First-principles data

When ScNbCoAl3 in P63mc is calculated with r²SCAN, the density ρ is 4.88 g/cm3, the energy relative to competing phases is 62 meV atom⁻¹, the cohesive energy is 4.77 eV/atom and the DOS at E<sub>F</sub> is 0.48 per eV per atom.
We ran r²SCAN on Tc<sub>3</sub>Co in Pmmn, orthorhombic and found that its density ρ is 10.91 g/cm3, its cohesive energy is 5.79 eV/atom and its DOS at E<sub>F</sub> is 0.912 per eV per atom.